Computed values

Compound  Symmetry  Theory  Result
TiAu4  I4/m  PBEsol  cell volume 165.2 Å³; number of formula units Z 2; volume per atom 16.52 Å³
CsCl-type ScPd  -  r2SCAN+D4  cell volume (Z = 1) 35.44 Å³
Zn2WGeO6  R3  PBEsol  volume of the unit cell (hexagonal axes) 356.0 Å³; number of atoms in the cell 30
Y2ScO3Cl3  C2/m  r2SCAN  volume of the conventional unit cell 681.5 Å³; number of formula units Z 4
Na3Sr5Nb4V4O24  C2  r2SCAN  volume of the unit cell (80 atoms) 959.2 Å³; volume per atom 11.99 Å³
MgGa2HfO6  R3  BLYP  unit cell volume (hexagonal axes, 30 atoms) 336.2 Å³; volume per atom 11.21 Å³
Li2TlBi  Fm-3m  PBE  volume of the unit cell (Z = 4) 369.9 Å³
LiVO3  R3c  r2SCAN  unit cell volume (hexagonal axes, Z = 6) 282.9 Å³; volume per atom 9.430 Å³
potassium hexafluoroniobate(V)  Fm-3m  PBE  unit cell volume (Z = 4) 785.3 Å³
Ga5AlP2As4  R3  SCAN+rVV10  cell volume V (hexagonal axes) 782.3 Å³; number of atoms in the cell 36
ScCuCo2C  P4/mmm  SevenNet-l3i5 (machine-learned potential)  unit-cell volume 56.93 Å³; number of formula units Z 1
Sc2Cu2Sn  P4/mbm  r2SCAN  cell volume V 178.4 Å³; number of atoms in the cell 10
Ag8In2Ga  C2/m  MACE-MPA-0 (machine-learned potential)  unit cell volume 409.7 Å³; number of atoms in the cell 22; volume per atom 18.62 Å³
InSbTe2  R3m  r2SCAN  unit-cell volume (hexagonal axes, 12 atoms) 407.8 Å³
LaMg2SnN  P4/mmm  r2SCAN  unit-cell volume 103.7 Å³; number of atoms in the cell 5; volume per atom 20.73 Å³
LuBiO4  I-4m2  HSE06  unit cell volume 187.9 Å³; number of atoms in the cell 12
CaFeB2  Pnma  r2SCAN  volume of the conventional unit cell 194.2 Å³; number of atoms in the cell 16
Ba2OBr2  Ibam  r2SCAN+rVV10  cell volume V 619.0 Å³; number of atoms in the cell 20; volume per atom 30.95 Å³
Sc2Ti2O7  C2/m  r2SCAN+rVV10  conventional cell volume 285.6 Å³; number of atoms in the cell 22; volume per atom 12.98 Å³
Sr2Pt6BAs  I4mm  r2SCAN  conventional cell volume 364.2 Å³; number of formula units Z 2; volume per atom 18.21 Å³
Zr4I4BrCl3  P1  HSE06+D3(BJ)  cell volume (12 atoms) 321.2 Å³
SnNbF7  P2_1/m  r2SCAN  unit-cell volume 248.0 Å³; number of atoms in the cell 18; volume per atom 13.78 Å³
InAl2Sb3  Imm2  PET-MAD-S 1.6 (machine-learned potential)  cell volume V (Z = 2) 374.5 Å³
bismuth antimonide  Fm-3m  PBEsol  unit cell volume 249.6 Å³; number of atoms in the cell 8
TlWSbO6  Ima2  r2SCAN  conventional cell volume (36 atoms) 547.9 Å³
Lu2MgSn2  I4/mmm  r2SCAN  unit cell volume (Z = 4) 520.0 Å³
Li2HfWO6  P4/m  r2SCAN  volume of the unit cell 115.3 Å³; number of atoms in the cell 10
ZrTe2  P-3m1  LDA  unit cell volume 83.06 Å³; number of formula units Z 1
RbClF6  R-3m  HSE06  volume of the unit cell (hexagonal axes) 404.9 Å³; number of atoms in the cell 24; volume per atom 16.87 Å³
Li3ErBi2  P-3m1  SevenNet-0 (machine-learned potential)  unit-cell volume (6 atoms) 136.1 Å³
TiSSe  P6_3mc  PBE+D3(BJ)  unit-cell volume 118.3 Å³; number of atoms in the cell 6
TiAs2O6F2  P-3  SevenNet-0+D3(BJ) (machine-learned potential)  volume of the conventional unit cell 158.9 Å³; number of formula units Z 1; volume per atom 14.44 Å³